When GaNi$_{3}$ in I4/mmm, no. 139 is calculated with r2SCAN+rVV10+SOC, the mean Fermi velocity is 1.781 10⁵ m/s.
We ran HSE06 on AgSr$_{2}$ in I4/mmm, no. 139 (in the Ba$_{2}$Ag lattice) and found that its mean Fermi velocity is 5.102 10⁵ m/s.
When ordered Zn$_{0.5}$Mg$_{0.5}$ in R$\bar{3}$m, no. 166 is calculated with BEEF-vdW (remark: doubtful), the mean Fermi velocity is 9.003 10⁵ m/s.
We ran r²SCAN on VIr2Ga in Fm-3m and found that its mean Fermi velocity is 1.546 10⁵ m/s, its spin polarisation near the Fermi level is 93.16 % and its largest spin moment on one atom is 1.654 μB.
We ran HISS on kotulskite (PdTe) in P63/mmc (-0.75% uniaxial strain along [0001]) (remark: doubtful) and found that its mean Fermi velocity is 7.095 10⁵ m/s.
When GaNiY$_{2}$ in P4/mmm, no. 123 is calculated with HISS (remark: doubtful), the mean Fermi velocity is 5.835 10⁵ m/s.
When SiZn in R$\bar{3}$m, no. 166 is calculated with r²SCAN (remark: doubtful), the mean Fermi velocity is 11.83 10⁵ m/s.
We ran LDA (VWN) on AlRuW$_{2}$ in Cmmm, no. 65 (remark: doubtful) and found that its mean Fermi velocity is 3.735 10⁵ m/s.
We ran WC on Ga$_{2}$GeMg in P4/mmm, no. 123 (remark: doubtful) and found that its mean Fermi velocity is 8.973 10⁵ m/s.
When TaRh in Cmmm is calculated with HSE06, the mean Fermi velocity is 5.994 10⁵ m/s.